Simulation summary

Au5Cu (P4/mmm); r²SCAN; unit cell volume (Z = 1) 99.24 Å³
NiPt$_{2}$ (No. 6); r²SCAN; unit-cell volume (12 atoms) 168.0 Å³